Compound; Space group; System; Functional; Result
trigonal Al3InN4; P3m1, No. 156; +2.4% biaxial strain parallel to (0001); WC; calculated band-gap energy 1.59 eV
monoclinic Cl12Cs4CuP2; C2/m, No. 12; -; r2SCAN+rVV10; "average volume of cesium atoms by Bader partitioning 35.5 Å3; average volume of copper atoms by Bader partitioning 11.3 Å3; average volume of phosphorus atoms by Bader partitioning 13.0 Å3; average volume of chlorine atoms by Bader partitioning 29.5 Å3"